Computed values

Formula & System & Functional & Remark & Result \\
\hline
amorphous InGaZnO4 & Se on Ga's site & HSE & this method failed its lab check; a learned potential made the glass & SD of the (+2/+1) level above E$_{V}$ over sites 0.27 eV \\
a-SiN$_{1.333}$ & lead dopant on a silicon site & HSE & this method failed its lab check in oxides; a learned potential made the glass & SD of the (0/-1) level above E$_{V}$ over sites 0.64 eV; SD of the (-1/-2) level above E$_{V}$ over sites 0.37 eV; SD of the (0/-2) level above E$_{V}$ over sites 0.38 eV \\